Calculated properties

At the r2SCAN+rVV10 level, monoclinic Hf2MgK2Te6 (C2/m, #12) shows a calculated energy gap of 0.89 eV.
At the r2SCAN+rVV10 level, trigonal TlNaTeCl6 (P-31c, #163) shows an energy offset between the first and second valence bands of 0.39 eV.